A15 AuNb3 was studied in rVV10, where its volume of the conventional unit cell equals 147.0 Å³ and its number of atoms in the cell equals 8.
Within MACE-MPA-0 (machine-learned potential), FeMg3O8Si2 in Pmc21 is found to have a volume of the conventional unit cell (28 atoms) of 307.4 Å³.
Ca2OPbSr in P4/mmm was studied in PBE+D3(BJ), where its volume of the conventional unit cell equals 119.8 Å³, its number of atoms in the cell equals 5 and its volume per atom equals 23.97 Å³.
Within PET-OMAD-S (machine-learned potential), Cd2Se3Sn2Te in Pmmm is found to have a volume of the conventional unit cell of 202.9 Å³ and a number of formula units Z of 1.
Within HSEsol, Ag2CaGe2Y in P-3m1 is found to have a volume of the conventional unit cell (6 atoms) of 127.5 Å³.
Within Stillinger-Weber (force field), ordered Cd0.8Zn0.2Se0.2Te0.8 in I-4m2 is found to have a volume of the conventional unit cell (20 atoms) of 629.9 Å³ and a volume per atom of 31.49 Å³.
Cd2I8Zn3 in P21/m was studied in r²SCAN+rVV10, where its volume of the conventional unit cell equals 944.3 Å³ and its number of formula units Z equals 2.
Within GGA-PBEsol, Mg5O7Zn2 in Immm is found to have a volume of the conventional unit cell of 264.8 Å³ and a number of atoms in the cell of 28.
Within DFT-LDA, Ag2Se in I4/mmm is found to have a volume of the conventional unit cell (Z = 2) of 120.1 Å³.
Within MACE-MPA-0 (machine-learned potential), Co2NiPtSi8 in C2/m is found to have a volume of the conventional unit cell (Z = 2) of 332.7 Å³.
AlNbO4 in P-4m2 was studied in r²SCAN, where its volume of the conventional unit cell (Z = 1) equals 58.91 Å³.
Within r²SCAN+rVV10, HfCl4 in P2/c is found to have a volume of the conventional unit cell of 268.3 Å³ and a number of formula units Z of 2.
Within r²SCAN, Na2Ti4Nb4VN11 in R-3m is found to have a volume of the conventional unit cell (hexagonal axes) of 689.7 Å³, a number of atoms in the cell of 66 and a volume per atom of 10.45 Å³.
Within GGA-PBE, Zr4Ta3C5H4 in P-3m1 is found to have a volume of the conventional unit cell of 172.8 Å³ and a number of atoms in the cell of 16.
Within SevenNet-0 (machine-learned potential), Cu6MoO8 in Pm-3 is found to have a volume of the conventional unit cell of 169.9 Å³, a number of formula units Z of 1 and a volume per atom of 11.33 Å³.
low quartz (O2Si) was studied in PET-OMAD-S (machine-learned potential), where its volume of the conventional unit cell (Z = 3) equals 116.0 Å³.